non-crystalline Si–Y–Sr–O (24.8 at.% Si, 8.8 at.% Y, 1.8 at.% Sr and 64.6 at.% O)
functional: a learned potential
density: 3.103 g/cm³
number density (ρ_N): 69.934 atoms/nm³
average coordination number of the cations: 4.739